Simulation summary

Calculations on NiZnLa2S5 (Ima2, No. 46) with r2SCAN+rVV10 yield a total spin moment of 0.00 μB per formula unit. Calculations on Ag2ReCl6 (R-3, No. 148) with PBEsol (remark: not the ground state) yield a net moment of 3.00 μB/formula unit. With PBEsol, we obtain for Ni2Pt2Fe3Mn (Pmmm, No. 47) (remark: another spin order may be lower) a net moment of 13.86 μB/formula unit. With r2SCAN+rVV10, we obtain for MnBrCl (Pmmn) a total magnetic moment per formula unit of 0.00 μB. With LAK, we obtain for HgRu3C (Pm-3m, No. 221) (remark: another spin order may be lower) a total magnetic moment of 2.74 μB per formula unit. With r2SCAN, we obtain for TiHf2N3 (Immm, No. 71) a magnetic moment of 0.00 μB per formula unit. With r2SCAN, we obtain for NiNb3Se6 (P6322) a magnetic moment per formula unit of 0.00 μB. With r2SCAN+U, we obtain for Mn9Li4O20 (P-1, No. 2) (remark: the magnetic order is undecided) a magnetic moment of 27.00 μB/formula unit.